1. C54 titanium disilicide: PET-OMAD-S (machine-learned potential) volume of the unit cell 331.0 Å³, number of formula units Z 8, volume per atom 13.79 Å³
2. MgZnIn [F-43m]: r2SCAN unit cell volume 258.9 Å³, number of atoms in the cell 12
3. Ru3Rh [P-6m2]: r2SCAN unit cell volume 54.23 Å³, number of atoms in the cell 4
4. YAgAl [Pnma]: N12 volume of the conventional unit cell (12 atoms) 252.5 Å³